[r2SCAN] Rb2XeF8 (Imm2): splitting of the top two valence bands = 0.51 eV
[r2SCAN] orthorhombic AgNbO3 (Pbcm): splitting of the top two valence bands = 0.00 eV
[r²SCAN+rVV10] Li2TlAlTe4 (I-4): splitting of the top two valence bands = 0.00 eV
[r2SCAN] SrAl2S4 (Cccm): splitting of the top two valence bands = 0.00 eV